r2SCAN run on TaNbWMo (F-43m) finished: volume of the unit cell = 267.7 Å³, number of formula units Z = 4